First-principles data

Cu2Ga2Se3S [C2] by DFT-r2SCAN => elastic constant C44 45.5 GPa, elastic constant C55 29.9 GPa, elastic constant C66 47.7 GPa, elastic constant C15 -11.6 GPa, elastic constant C25 0.7 GPa, elastic constant C35 12.3 GPa
Au4Ag3 [I4/mmm] by EAM (force field) => min. optical phonon freq. at Γ (imag. as negative) 33.82 cm-1
RbMgAs [P4/nmm] by an optimally tuned hybrid (PBE-based) => optimally tuned αSR 31.7 %, Wannier spread Ω of the orbital used for tuning 3.32 Å²
C20H22N8Pd [P-1] by r²SCAN+rVV10 => C–H nearest-neighbor distance 1.08 Å, C–N nearest-neighbor distance 1.34 Å, minimum N–N interatomic distance 1.34 Å, Pd–N nearest-neighbor distance 2.00 Å
rutile SnO2 [P42/mnm], pair made of a N-for-O substitution and an Al-for-Sn substitution by DFT-HSE06 (remark: the host may rearrange around Al_Sn–N_O(0)) => pairing energy (neutral pair from neutral constituents, > 0 is attractive) 0.61 eV
Ge2ON2 [Imm2], temp. 600 K by DFT-r2SCAN => phonon thermal conductivity (κph) 27 W/(m·K), lattice thermal conductivity κl in the absence of isotopic disorder 28 W/(m·K), phonon thermal conductivity for a grain size of 100 nm 16 W/(m·K), lattice thermal diffusivity (D_lat) 10 mm²/s, heat capacity at constant volume (Cv) 2.65 MJ/(m³ K), mode-heat-capacity-weighted average anharmonic linewidth as a percentage of frequency 1.5
Nb3Pt5 [P4/mmm] by DFT-r2SCAN => computed band gap 0.00 eV
film of Au on a-HfSiO4 by r²SCAN with HSE06 band edges (remark: a learned potential made the glass; doubtful) => hole injection barrier 3.78 eV
Cu2CdSnS4 (001) on cubic ZnS (100) by r²SCAN+rVV10 with HSE06 band edges => band offset VBM(Cu2CdSnS4) − VBM(ZnS) 0.0807 eV, band offset CBM(Cu2CdSnS4) − CBM(ZnS) -2.25 eV
Se2I2 [Aea2], (101) surface by r²SCAN+rVV10 => γ_surf 0.21 J m⁻²
Hf2AuAl3 [Fmmm] by DFT-r2SCAN => avg. Im ε_inter for λ from 800 to 2500 nm 38
KBa4Cl10 [C2/m] by r²SCAN+rVV10 => me*[100] 25 m_0
Y3In3HfSe8 [R-3m] by r²SCAN+SOC (remark: The undoped crystal's own electrons and holes change the coefficient by 10 μV/K or more up to 10¹⁸ per cm³ at 600 K and up to 10¹⁹ at 900 K, and the second set's often at heavier doping and lower temperature too. Those values hang on the gap, and on giving electrons and holes the same relaxation time. r2SCAN usually makes a gap too narrow. HSE06 gives these bands a gap of 0.60 eV) => undoped thermopower at 300 K with ∇T along a -103 uV/K, undoped thermopower at 600 K with ∇T along a -71 uV/K, undoped thermopower at 900 K with ∇T along a -53 uV/K, undoped thermopower at 300 K with ∇T along c 648 uV/K, undoped thermopower at 600 K with ∇T along c 392 uV/K, undoped thermopower at 900 K with ∇T along c 310 uV/K
InSiTe2S [C2] by DFT (LDA) => computed band gap 0.48 eV
La3SbAs [Pnma] by r²SCAN+rVV10 => per-atom electron population of the occupied Sb(5p) states 3.7, occupied Sb 5p band center relative to the Fermi level -2.59 eV, per-atom electron population of the occupied As(4s) states 1.5, occupied As 4s band center relative to the Fermi level -10.64 eV, per-atom electron population of the occupied As(4p) states 3.7, occupied As 4p band center relative to the Fermi level -2.78 eV
C [Fd-3m], temp. 600 K by DFT-r2SCAN => percentage ratio of third-order to harmonic forces under classical thermal sampling 9, percent of heat-carrying phonon scattering due to four-phonon processes 6, coherences' conductivity κC as a percentage of total lattice thermal conductivity 0.00
NiMnO3 [P-1] by DFT-r2SCAN => ΔHf -1.67 eV/atom
ErMoB4 [Pbam] by DFT-r2SCAN => average Bader volume per Er atom 13.2 Å^3, average Bader volume per Mo atom 13.1 Å^3, average Bader volume per B atom 9.0 Å^3
C18H12Br2F4N2 [P-1] by DFT-HSE06 => computed direct gap Eg^dir 4.21 eV, computed E_gap with SO coupling 4.20 eV
Ca4GeI4 [C2/m] by r²SCAN+rVV10 => computed SOC-corrected minimum direct gap 0.87 eV
YCu3Pt4O12 [Im-3] by r²SCAN+U => Cu–O nearest-neighbor distance 1.96 Å, Pt–O nearest-neighbor distance 2.03 Å, Y–O nearest-neighbor distance 2.58 Å
BiAuO3 [Pbcm] by DFT-r2SCAN => average Bader volume per Bi atom 17.6 Å^3, average Bader volume per Au atom 18.9 Å^3, average Bader volume per O atom 12.6 Å^3
Ca3Ge2P4 [P21/c], Si on P's site, site 4e at 0.49 0.2 0.77, in the growth that favours it most by r²SCAN with HSE06 band edges => defect formation energy ΔHD,q (q = +1, EF = EV) 2.25 eV, defect formation energy ΔHD,q (q = 0, EF = EV) 1.88 eV, defect formation energy ΔHD,q (q = -1, EF = EV) 2.35 eV
TiO2 [Pnma] by DFT-r2SCAN => hole effective mass along c 2.2 m_0, hole eff. mass (b direction) 4.6 m_0, effective hole mass parallel to a 5.9 m_0 [observed: TiO2 (anatase, I41/amd): hole mass = 0.8 m_e (298 K), hole mass = 0.8 m_e]
SrVTeO6 [P-31c] by DFT-r2SCAN => effective mass of electrons in the (001) plane 14 m_0
UP2S6 [P42/m] by r²SCAN+rVV10 shifted to the HSE06 gap => long-wavelength limit of the optical refractive index n∞ 2.25, electronic dielectric constant 5.05, n(589 nm) 2.35, long-wavelength Δn 0.175, birefringence at a wavelength of 589 nm 0.198, direct optical absorption onset E_onset at 1 μm⁻¹ 2.69 eV
Ta3O7F [Cmmm], electron carriers by r²SCAN+SOC => thermopower at 600 K for a doping level of 1e+18 cm⁻³ -628 uV/K, thermopower at 600 K for a doping level of 1e+19 cm⁻³ -430 uV/K, thermopower at 600 K for a doping level of 1e+20 cm⁻³ -237 uV/K, thermopower at 600 K for a doping level of 1e+21 cm⁻³ -77 uV/K
Ca2NiOsO6 [P21/c] by r²SCAN+U => plasma frequency ωp 0.52 eV, vF,rms 0.75 ×10⁵ m/s, ρλ 150 ×10⁻¹⁶ Ω m², plasma frequency along the direction where it is lowest 0.40 eV, maximum plasma frequency 0.60 eV, resistivity–mean free path product along the best axis 118 ×10⁻¹⁶ Ω m²
Ti2Rh3Ir3 [Pmmm] by DFT-r2SCAN => elastic constant C11 435 GPa, elastic constant C12 220 GPa, elastic constant C13 202 GPa, elastic constant C22 421 GPa, elastic constant C23 214 GPa, elastic constant C33 440 GPa
La2Ir4Sn3Ge [P-4m2] by DFT-r2SCAN (remark: metallic, and in good metals electrons carry most of the heat) => bulk modulus divided by modulus of rigidity 3.63, longitudinal sound velocity 4.09 km/s, transverse wave speed cT 1.83 km/s, mean sound speed 2.07 km/s, Debye temperature θD 222 K, minimum lattice thermal conductivity 0.56 W/(m·K)
Y2FeGa [P4/mmm] by DFT-r2SCAN => lightness (L*) 76, a* value -1, b* value 0.00, CIELAB chroma C* 1
Ca(N3)2 [Fddd] by B3LYP => computed direct gap Eg^dir 5.07 eV, density 2.14 g/cc [observed: density = 2.2 g/cm³]